DFT results

Crystal  Symmetry  Method  Result
orthorhombic LaIrCu₄  Cmmm  r2SCAN meta-GGA  cell volume 187.6 Å³; number of atoms in the cell 12
tetragonal CsAuSn₂Sb  I4mm  r2SCAN meta-GGA  cell volume V (Z = 2) 303.2 Å³
rhombohedral RaAl₂Br₆  R3  r2SCAN+D3(BJ)  volume of the conventional unit cell (hexagonal axes) 997.2 Å³; number of formula units Z 3; volume per atom 36.93 Å³
InAl2As3  P3m1  GGA-PBEsol  volume of the unit cell 147.4 Å³; number of atoms in the cell 6